Calculated properties

With DFT-r2SCAN, we obtain for Ca1 Mg3 O4 [Pmmm, no. 47] an electron DOS mass mde of 0.36 mₑ, an effective conduction band density of states (300 K) of 5.5e+18 cm^-3, an energy separation to the next conduction band of 1.11 eV, an effective hole mass of 1.8 mₑ, a hole DOS mass mdh of 2.9 mₑ and a valence band effective density of states Nv at 300 K of 1.2e+20 cm^-3.

With DFT-r2SCAN, we obtain for O6 Pm1 Sb1 Sn1 [P3̄1c, no. 163] an electron effective mass of 0.40 mₑ.

Calculations on RbLaTl2I6 [R3] with SevenNet-0 (machine-learned potential) yield a bulk modulus of 7 GPa.

With r²SCAN with spin–orbit coupling, we obtain for free holes in Ba3 In2 O5 Se1 [P4/mmm, no. 123] (remark: The undoped crystal's own electrons and holes change the coefficient by 10 μV/K or more up to 10¹⁹ per cm³ at 900 K, and the second set's often at heavier doping and lower temperature too. Those values hang on the gap, and on giving electrons and holes the same relaxation time. r2SCAN usually makes a gap too narrow. HSE06 gives these bands a gap of 1.31 eV) a S (900 K, doping 1e+18 cm⁻³) of 79 μV/K, a S (900 K, doping 1e+19 cm⁻³) of 485 μV/K, a S (900 K, doping 1e+20 cm⁻³) of 306 μV/K and a S (900 K, doping 1e+21 cm⁻³) of 145 μV/K.

Calculations on tetragonal PdF₂ with DFT-r2SCAN yield a mean Pd on-site force constant of 224 N/m and a mean F on-site force constant of 98 N/m.

With DFT-HSE06, we obtain for LaCoC2 [Amm2] a N(E) within ~0.2 eV of EF of 0.095 states/eV per atom.

With DFT-r2SCAN, we obtain for Li6MoN4 [P42/nmc] (at 300 K) a cutoff frequency for 50% of the phonon heat transport of 83 1/cm and a cutoff frequency for 90% of the phonon heat transport of 293 1/cm.

With DFT-r2SCAN, we obtain for ordered Ti₂Ga₀.₅Al₂.₅ [P4/m, no. 83] a 11 component of the elastic stiffness tensor in Voigt notation of 220 GPa, a 12 component of the elastic stiffness tensor in Voigt notation of 64.1 GPa, a 13 component of the elastic stiffness tensor in Voigt notation of 79.3 GPa, a 33 component of the elastic stiffness tensor in Voigt notation of 193 GPa, a 44 component of the elastic stiffness tensor in Voigt notation of 119 GPa and a 66 component of the elastic stiffness tensor in Voigt notation of 74.4 GPa.

With DFT-r2SCAN, we obtain for the (110) surface of HfTi2N [Cmmm] (ending in Hf over Ti and, on the other side, ending in Ti over N) an average surface energy of 2.54 J m-2 and a mean direction-averaged surface stress (tensile positive) of 1.5 N/m.

Calculations on Al1 Cu1 P2 S6 [R3, no. 146] with r²SCAN+rVV10 yield a one-dimensional rms displacement of Cu atoms at 298 K of 0.142 Å, a one-dimensional rms displacement of Al atoms at 298 K of 0.110 Å, a one-dimensional rms displacement of P atoms at 298 K of 0.098 Å and a one-dimensional rms displacement of S atoms at 298 K of 0.110 Å.

Calculations on La7 Sr1 [Immm, no. 71] with DFT-r2SCAN yield a Sr-site Vzz of 2.90 ×10²¹ V/m², a (Vxx − Vyy)/Vzz at the Sr site of 0.65, a size of the Sr NMR quadrupolar coupling CQ of 21.4 MHz and a highest nuclear quadrupole resonance frequency of strontium of 3.44 MHz.

With r²SCAN with HSE06 band edges, we obtain for Au on Sc's site in Au3ScO6 [P-1] (in equilibrium with the phases into which the crystal would decompose) a formation energy at the VBM for charge state 0 of 1.38 eV, a formation energy at the VBM for charge state -1 of 2.94 eV and a formation energy at the VBM for charge state -2 of 4.82 eV.

Calculations on Rh2PtBi4 [Fdd2] with DFT-r2SCAN yield a Rh 4d PDOS at EF (states/eV/Rh atom) of 0.92, a Pt 5d PDOS at EF (states/eV/Pt atom) of 0.45, a Bi 6s PDOS at EF (states/eV/Bi atom) of 0.078 and a Bi 6p PDOS at EF (states/eV/Bi atom) of 0.46.

Calculations on Li1 Na1 S2 Zn1 [P3m1, no. 156] with r²SCAN shifted to the HSE06 gap yield a refractive index n (λ → ∞) of 2.10, an optical permittivity ε_opt of 4.40, an index of refraction n for 589 nm light of 2.18, a long-wavelength birefringence of 0.005, an optical anisotropy Δn (589 nm) of 0.001 and an Abbe number Vd of 18.

With r²SCAN+U, we obtain for Mn11 O21 Ta4 [P3̄c1, no. 165] a ∂Eg/∂p of -27.5 meV/GPa, a calculated band-gap deformation potential dE_g/d ln V of 4.23 eV, a d(log moment)/d(log volume) of 0.11 and a bulk modulus B of 154 GPa.

Calculations on Sb1 Tc2 V1(331) [Fm3̄m, no. 225] with r²SCAN+rVV10 yield a surface energy σ of 2.47 J m-2.

Calculations on WMo3Te2Se2S4 [P3m1] with r²SCAN+rVV10 yield a centroid of the phonon DOS of 230 1/cm, a Debye temperature from the mean phonon frequency of 442 K, a widest phononic band gap of 13 1/cm, an energy of zero-point lattice vibrations of 42.8 meV atom⁻¹ and an isochoric specific heat capacity (298 K) of 0.263 J g⁻¹ K⁻¹.

Calculations on CsPuTe2 [R-3m] with r²SCAN+rVV10 yield an E_hull of 0.0 meV atom⁻¹, an atomisation energy per atom of 3.84 eV per atom, a mass density of 6.42 g cm⁻³ and a formation energy with SOC of -1.443 eV per atom.

With r²SCAN+rVV10, we obtain for a-Ge₃₈In₁₀Se₅₂ (remark: a learned potential made the glass; this method failed its lab check; its conductivities tend to be low) a kAF (T = 300 K) of 0.208 W/m·K and a thermal diffusivity κ/(ρc) at 300 K of 0.139 mm²/s.

With DFT-r2SCAN, we obtain for Ag4 Ru1 Sc5 [P4/mmm, no. 123] a mass density of 6.580 g cm⁻³, an avg. NN distance rNN of 2.894 Å, a length of lattice vector a of 3.317 Å, a lattice constant c of 17.37 Å and an average distance from the Ru site to its 8 nearest neighbors of 2.791 Å.

Calculations on Au1 Eu1 Te3 Y1 [Cmcm, no. 63] with r²SCAN+rVV10 shifted to the HSE06 gap yield a refractive index n (λ → ∞) of 3.07, an optical permittivity ε_opt of 9.45, an index of refraction n for 589 nm light of 3.29, a long-wavelength birefringence of 0.035, an optical anisotropy Δn (589 nm) of 0.097 and a direct absorption edge (α = 1 μm⁻¹) of 1.30 eV.

Calculations on C₁₄H₁₃N₃OS [P1̄, no. 2] with r²SCAN+rVV10 yield a hole mass mh at 8° off the b-axis of 13 mₑ.

Calculations on Mo2Sn2PtS10 [P-3m1] with r²SCAN+rVV10 yield an enthalpy of formation of -0.58 eV per atom.

With rVV10, we obtain for a 2D sheet of S1 Te1 W1 [Pmma, no. 51] (2 layers) a calculated direct band gap of 1.097 eV.